Calculated properties

crystal & space group & functional & result \\
\hline
Sr3PtZn3 & C2/m & r²SCAN & states at the Fermi level per eV per atom of its element (Sr 4d) 0.74; states at the Fermi level per eV per atom of its element (Pt 5d) 0.16; states at the Fermi level per eV per atom of its element (Zn 3d) 0.006 \\
MgAg2Zn & P4/mmm & r²SCAN & states at the Fermi level per eV per atom of its element (Ag 4d) 0.030; states at the Fermi level per eV per atom of its element (Zn 3d) 0.004 \\
Sc5HfAu6 & Immm & r²SCAN & states at the Fermi level per eV per atom of its element (Sc 3d) 0.83; states at the Fermi level per eV per atom of its element (Hf 5d) 0.95; states at the Fermi level per eV per atom of its element (Au 5d) 0.085 \\
Ba2Ca2Ni3C5 & C2/m & r²SCAN & states at the Fermi level per eV per atom of its element (Ba 5d) 0.26; states at the Fermi level per eV per atom of its element (Ca 3d) 0.12; states at the Fermi level per eV per atom of its element (Ni 3d) 0.17; states at the Fermi level per eV per atom of its element (C 2p) 0.078 \\
Ag4Zn4Ga & I4/mmm & r²SCAN & states at the Fermi level per eV per atom of its element (Ag 4d) 0.040; states at the Fermi level per eV per atom of its element (Zn 3d) 0.005; states at the Fermi level per eV per atom of its element (Ga 4s) 0.15; states at the Fermi level per eV per atom of its element (Ga 4p) 0.36 \\
Ru2Pt & I4/mmm & r²SCAN & states at the Fermi level per eV per atom of its element (Ru 4d) 0.91; states at the Fermi level per eV per atom of its element (Pt 5d) 0.44 \\
AgMnOS & P4/nmm & r²SCAN & states at the Fermi level per eV per atom of its element (Ag 4d) 0.14; states at the Fermi level per eV per atom of its element (Mn 3d) 0.33; states at the Fermi level per eV per atom of its element (O 2p) 0.19; states at the Fermi level per eV per atom of its element (S 3p) 0.36 \\
VRh & Cmmm & r²SCAN & states at the Fermi level per eV per atom of its element (V 3d) 0.62; states at the Fermi level per eV per atom of its element (Rh 4d) 0.19 \\
TiMoP2 & P-3m1 & r²SCAN & states at the Fermi level per eV per atom of its element (Ti 3d) 0.87; states at the Fermi level per eV per atom of its element (Mo 4d) 0.64; states at the Fermi level per eV per atom of its element (P 3p) 0.10 \\
Mn3Pd3Pt2 & Cmmm & r²SCAN & states at the Fermi level per eV per atom of its element (Mn 3d) 0.19; states at the Fermi level per eV per atom of its element (Pd 4d) 0.37; states at the Fermi level per eV per atom of its element (Pt 5d) 0.41 \\
Y3FeAl3Ge2 & P-62m & r²SCAN & states at the Fermi level per eV per atom of its element (Y 4d) 0.091; states at the Fermi level per eV per atom of its element (Fe 3d) 0.33; states at the Fermi level per eV per atom of its element (Al 3p) 0.029; states at the Fermi level per eV per atom of its element (Ge 4s) 0.001; states at the Fermi level per eV per atom of its element (Ge 4p) 0.039 \\
BiMnSe2 & R-3m & r2SCAN+rVV10 & states at the Fermi level per eV per atom of its element (Bi 6s) 0.030; states at the Fermi level per eV per atom of its element (Bi 6p) 0.47; states at the Fermi level per eV per atom of its element (Mn 3d) 0.33; states at the Fermi level per eV per atom of its element (Se 4p) 0.39 \\
HfCoSn & P-62m & r²SCAN & states at the Fermi level per eV per atom of its element (Hf 5d) 0.27; states at the Fermi level per eV per atom of its element (Co 3d) 0.17; states at the Fermi level per eV per atom of its element (Sn 5s) 0.006; states at the Fermi level per eV per atom of its element (Sn 5p) 0.13 \\
NaGa4 & I4/mmm & r²SCAN & states at the Fermi level per eV per atom of its element (Ga 4s) 0.039; states at the Fermi level per eV per atom of its element (Ga 4p) 0.18 \\
Co2RuTa4Se12 & C2/m & r2SCAN+rVV10 & states at the Fermi level per eV per atom of its element (Co 3d) 0.16; states at the Fermi level per eV per atom of its element (Ru 4d) 1.67; states at the Fermi level per eV per atom of its element (Ta 5d) 0.26; states at the Fermi level per eV per atom of its element (Se 4p) 0.084 \\
SrPd8Cu4 & I4/mmm & r²SCAN & states at the Fermi level per eV per atom of its element (Sr 4d) 0.18; states at the Fermi level per eV per atom of its element (Pd 4d) 0.66; states at the Fermi level per eV per atom of its element (Cu 3d) 0.16 \\
Ca2Rh4InAs3 & P-4m2 & r²SCAN & states at the Fermi level per eV per atom of its element (Ca 3d) 0.27; states at the Fermi level per eV per atom of its element (Rh 4d) 0.42; states at the Fermi level per eV per atom of its element (In 5s) 0.054; states at the Fermi level per eV per atom of its element (In 5p) 0.35; states at the Fermi level per eV per atom of its element (As 4s) 0.020; states at the Fermi level per eV per atom of its element (As 4p) 0.29 \\
ScHf2Fe4Ge4 & Immm & r²SCAN & states at the Fermi level per eV per atom of its element (Sc 3d) 0.52; states at the Fermi level per eV per atom of its element (Hf 5d) 0.41; states at the Fermi level per eV per atom of its element (Fe 3d) 0.69; states at the Fermi level per eV per atom of its element (Ge 4s) 0.009; states at the Fermi level per eV per atom of its element (Ge 4p) 0.11 \\
Ca2ZnSi & P21/m & r²SCAN & states at the Fermi level per eV per atom of its element (Ca 3d) 0.12; states at the Fermi level per eV per atom of its element (Zn 3d) 0.002; states at the Fermi level per eV per atom of its element (Si 3p) 0.11 \\
Y3CuS2 & Immm & r²SCAN & states at the Fermi level per eV per atom of its element (Y 4d) 1.03; states at the Fermi level per eV per atom of its element (Cu 3d) 0.11; states at the Fermi level per eV per atom of its element (S 3p) 0.087 \\
Mg4RuIrGe2 & P-6m2 & r²SCAN & states at the Fermi level per eV per atom of its element (Ru 4d) 1.02; states at the Fermi level per eV per atom of its element (Ir 5d) 0.56; states at the Fermi level per eV per atom of its element (Ge 4s) 0.043; states at the Fermi level per eV per atom of its element (Ge 4p) 0.58 \\
Nb14WSb & Cmmm & r²SCAN & states at the Fermi level per eV per atom of its element (Nb 4d) 0.92; states at the Fermi level per eV per atom of its element (W 5d) 0.51; states at the Fermi level per eV per atom of its element (Sb 5s) 0.068; states at the Fermi level per eV per atom of its element (Sb 5p) 0.16 \\
CrNpOS2 & C2/m & r²SCAN & states at the Fermi level per eV per atom of its element (Cr 3d) 0.009; states at the Fermi level per eV per atom of its element (Np 6d) 0.002; states at the Fermi level per eV per atom of its element (Np 5f) 0.12; states at the Fermi level per eV per atom of its element (O 2p) 0.007; states at the Fermi level per eV per atom of its element (S 3p) 0.004 \\
VRh2Cu & Fm-3m & r²SCAN & states at the Fermi level per eV per atom of its element (V 3d) 0.35; states at the Fermi level per eV per atom of its element (Rh 4d) 0.27; states at the Fermi level per eV per atom of its element (Cu 3d) 0.026 \\
Zr2AsTe2 & R-3m & r2SCAN+rVV10 & states at the Fermi level per eV per atom of its element (Zr 4d) 0.58; states at the Fermi level per eV per atom of its element (As 4s) 0.008; states at the Fermi level per eV per atom of its element (As 4p) 0.081; states at the Fermi level per eV per atom of its element (Te 5s) 0.007; states at the Fermi level per eV per atom of its element (Te 5p) 0.18 \\
HfFeC & P-62m & r²SCAN & states at the Fermi level per eV per atom of its element (Hf 5d) 0.23; states at the Fermi level per eV per atom of its element (Fe 3d) 0.50; states at the Fermi level per eV per atom of its element (C 2p) 0.13 \\
MgPd2Zn10 & Fmmm & r²SCAN & states at the Fermi level per eV per atom of its element (Pd 4d) 0.17; states at the Fermi level per eV per atom of its element (Zn 3d) 0.006 \\
Y2PdGeSi & C2/m & r²SCAN & states at the Fermi level per eV per atom of its element (Y 4d) 0.54; states at the Fermi level per eV per atom of its element (Pd 4d) 0.20; states at the Fermi level per eV per atom of its element (Ge 4s) 0.008; states at the Fermi level per eV per atom of its element (Ge 4p) 0.15; states at the Fermi level per eV per atom of its element (Si 3p) 0.29 \\
Sc3Mo4 & I4/mmm & r²SCAN & states at the Fermi level per eV per atom of its element (Sc 3d) 0.76; states at the Fermi level per eV per atom of its element (Mo 4d) 0.64 \\
Ni2Ru2Rh & C2/m & r²SCAN & states at the Fermi level per eV per atom of its element (Ni 3d) 0.92; states at the Fermi level per eV per atom of its element (Ru 4d) 1.19; states at the Fermi level per eV per atom of its element (Rh 4d) 0.78 \\
NbMnAu2 & P4/mmm & r²SCAN & states at the Fermi level per eV per atom of its element (Nb 4d) 1.07; states at the Fermi level per eV per atom of its element (Mn 3d) 0.32; states at the Fermi level per eV per atom of its element (Au 5d) 0.12 \\
UAuSn & P63/mmc & r²SCAN & states at the Fermi level per eV per atom of its element (U 6d) 0.33; states at the Fermi level per eV per atom of its element (U 5f) 0.45; states at the Fermi level per eV per atom of its element (Au 5d) 0.054; states at the Fermi level per eV per atom of its element (Sn 5s) 0.007; states at the Fermi level per eV per atom of its element (Sn 5p) 0.14 \\